First-principles data

crystal	space group	theory	result
monoclinic RbCdMnBr5	C2/c	r2SCAN+U+rVV10	dNN(Mn–Br) 2.50 Å; dNN(Cd–Br) 2.65 Å; dNN(Rb–Br) 3.34 Å
KEu2Cd2Sb3	Pnma	r2SCAN+rVV10	dNN(Cd–Sb) 2.81 Å; dNN(Eu–Sb) 3.26 Å; dNN(K–Sb) 3.38 Å
monoclinic Ba3CaI8	Cm	r2SCAN+rVV10	dNN(Ca–I) 3.09 Å; dNN(Ba–I) 3.35 Å
monoclinic MnFe3Ga	P2_1/m	r2SCAN	shortest Fe–Fe bond length 2.42 Å; dNN(Fe–Ga) 2.51 Å; dNN(Mn–Ga) 2.54 Å
orthorhombic SrS3	Aea2	r2SCAN+rVV10	shortest S–S bond length 2.08 Å; dNN(Sr–S) 2.98 Å
tetragonal LaNi2Bi2	P4/nmm	r2SCAN	dNN(Ni–Bi) 2.57 Å; dNN(La–Ni) 3.31 Å
monoclinic Tl2PaZr2Se6	C2/m	r2SCAN+rVV10	dNN(Zr–Se) 2.74 Å; dNN(Pa–Se) 2.83 Å; dNN(Tl–Se) 3.23 Å
orthorhombic Co2Se2BrCl	Pmm2	r2SCAN+rVV10	dNN(Co–Cl) 2.29 Å; dNN(Co–Se) 2.33 Å; dNN(Co–Br) 2.39 Å
T-Mg3Mn2Al18	-	r2SCAN	dNN(Mn–Al) 2.55 Å; shortest Al–Al bond length 2.70 Å; dNN(Mg–Al) 3.09 Å; shortest Mg–Mg bond length 3.12 Å
triclinic MgIn2(BO3)2	P-1	r2SCAN	dNN(B–O) 1.36 Å; dNN(Mg–O) 2.09 Å; dNN(In–O) 2.20 Å
cubic Ir4InSb12	Im-3	r2SCAN	dNN(Ir–Sb) 2.65 Å; dNN(In–Sb) 3.49 Å
monoclinic Sr2GaSbO6	P2_1/c	r2SCAN	dNN(Ga–O) 1.98 Å; dNN(Sb–O) 1.98 Å; dNN(Sr–O) 2.55 Å
tetragonal Ca4AgAl	P4/mmm	r2SCAN	dNN(Ca–Ag) 3.18 Å; dNN(Ca–Al) 3.22 Å
Fe3O2(BO3)	Pnma	r2SCAN+U	dNN(B–O) 1.37 Å; dNN(Fe–O) 1.95 Å
tetragonal TiVGa	P4/nmm	r2SCAN	shortest V–V bond length 2.53 Å; dNN(V–Ga) 2.65 Å; dNN(Ti–Ga) 2.76 Å
Hg-1212 (Ba2CaCu2HgO6)	-	r2SCAN+U	dNN(Cu–O) 1.94 Å; dNN(Hg–O) 1.97 Å; dNN(Ca–O) 2.48 Å; dNN(Ba–O) 2.72 Å